Formula	Space group	Functional	Mixing energy relative to SrS and SrSe in the Fm3̄m structure [meV/atom]
Sr₂SeS	P4/mmm, #123	PET-OMat-S (machine-learned potential)	14.06